Q: What does r²SCAN give for Co₂InGa (P4/mmm) (remark: metallic, and in good metals electrons carry most of the heat)?
A: The Pugh ratio (K/G) is 1.90, the longitudinal sound velocity vL is 4.95 km s⁻¹, the shear-wave speed cs is 2.75 km s⁻¹, the average sound velocity is 3.06 km s⁻¹, the Debye temperature is 383 K and the κph,min is 1.0 W/(m·K).

Task: estimate the r²SCAN result for TiSn3O8 (Immm).
Answer: ∂Pa/∂T at constant strain at 300 K 3.4 MPa/K, b-axis thermal pressure coefficient at 300 K 2.2 MPa/K and thermal pressure coefficient along the c axis at 300 K 2.8 MPa/K

Task: estimate the N12 result for Rb₂MgPo₂ (Ibam) (remark: doubtful: it includes the strain energy of another functional's geometry).
Answer: E_f -0.71 eV atom⁻¹

Task: estimate the HSE result for CaMgCd₂O₄ (Cmmm) (remark: doubtful).
Answer: mh* (harmonic average over directions) 0.686 m₀

Task: estimate the r²SCAN result for CeMgNi₂As₂ (P3̄m1).
Answer: E_f -0.84 eV atom⁻¹

Q: What does r²SCAN give for BaZn₂GaSn (I4mm)?
A: The V/N is 23.8 Å^3/atom.

Q: What does r²SCAN give for LaY₃Au₄ (R3̄m)?
A: The C_abs/V of a small sphere in water (400–700 nm) is 31 μm²/μm³ and the C_abs/V of a small sphere in water (700–1350 nm) is 6.8 μm²/μm³.

Task: estimate the r2SCAN+U shifted to the HSE06 gap result for Ni₂Ti₃V(PO₄)₆ (P1).
Answer: refractive index at 589 nm in a direction 36° from the b axis 1.69, index of refraction at 589 nm along a principal axis tilted 59° from a 1.84 and refractive index at 589 nm in a direction 54° from the b axis 1.85

Task: estimate the HSE result for CoInAgCu₂ (Cmcm).
Answer: computed energy band gap 0.00 eV

Q: What does GGA-PBEsol give for AlSiO₃ (P3̄1m) (-1% uniaxial strain along [1-100])?
A: The mh* (harmonic average over directions) is 0.815 m₀, the strain energy per atom is 1.061 meV atom⁻¹ and the uniaxial tensile stress (negative in compression) is -3.161 GPa.

Task: estimate the r2SCAN+U result for CoMn₂(PO₄)₃ (P1̄).
Answer: hole mass 11° off the ab-plane normal 1.1 m₀, effective hole mass along a direction 11 degrees from the crystallographic b axis 5.3 m₀ and hole mass 14° off the a-axis 8.0 m₀

Q: What does r2SCAN + SOC give for n-type carriers in orthorhombic Y₂W₃O₁₂ (Pbcn)?
A: The Seebeck coefficient S at T = 300 K and doping concentration 1e+18 cm⁻³ is -605 uV/K, the Seebeck coefficient S at T = 300 K and doping concentration 1e+19 cm⁻³ is -407 uV/K and the Seebeck coefficient S at T = 300 K and doping concentration 1e+20 cm⁻³ is -210 uV/K.

Q: What does GW (G₀W₀@r2SCAN) give for Rb₂SeCl₆ (Fm3̄m)?
A: The computed energy band gap is 4.20 eV.

Q: What does r2SCAN+SOC give for ScZrTe (P4/nmm) (remark: doubtful: it includes the strain energy of another functional's geometry)?
A: The E_f is -0.84 eV atom⁻¹.

Task: estimate the r2SCAN+U result for Na₂Ni₂FeO₆ (C2/m).
Answer: hull distance 28 meV atom⁻¹ and ρ 4.41 g/cc

Task: estimate the r²SCAN result for the (100) surface plane of Y₅Al (P4/mmm) (terminated by a half layer of Y over Y₂Al).
Answer: specific surface energy 1.14 J/m²

Task: estimate the r²SCAN result for KYCu₂O₄ (P4/mmm) (at 300 K).
Answer: κL along a 13 W/(m·K), κL along b 13 W/(m·K) and κL,c 2.3 W/(m·K)

Task: estimate the r²SCAN result for GaRuF₆ (R3̄) (at 600 K).
Answer: lattice thermal conductivity κL 6.2 W/(m·K), isotopically pure lattice thermal conductivity 6.2 W/(m·K), κL at 100 nm grain size 5.0 W/(m·K), lattice thermal diffusivity αL 1.9 mm²/s, volumetric heat capacity at constant volume 3.30 MJ/(m³ K) and anharmonic phonon line width in % of frequency (heat-capacity-weighted average) 5.4

Q: What does r2SCAN+U give for the (112̄0) surface plane of Na₆MnO₄ (P6₃mc) (terminated by Na (out of NaO) over O (out of NaO) and Na, from the bulk band edges)?
A: The surface ionization energy is 1.99 eV.

Q: What does r²SCAN give for L12 PtCu₃ (at 300 K)?
A: The median mean free path Λ of thermal energy carriers is 14 nm, the median group velocity of heat-carrying phonons is 2.3 km s⁻¹ and the median τ of heat-carrying phonons is 5.3 ps.

Q: What does HSE give for Ba₂GdUO₆ (Fm3̄m)?
A: The computed energy band gap is 3.91 eV.

Q: What does r²SCAN give for interstitial Ar (Arᵢ) diffusion in SiC (F4̄3m) (3C, net charge 0)?
A: The migration barrier for 3D diffusion is 1.81 eV.

Task: estimate the r2SCAN+rVV10 shifted to the HSE06 gap result for CSO₃ClF₃ (P2₁/c).
Answer: long-wavelength refractive index 1.55, high-frequency dielectric constant ε∞ 2.40, real refractive index (589 nm) 1.56, birefringence Δn at long wavelengths 0.098, optical birefringence at 589 nm 0.107 and Abbe number Vd 63

Task: estimate the r²SCAN result for AmPO4 (P21/c).
Answer: computed direct gap Eg^dir 0.63 eV and computed band gap with SOC 0.42 eV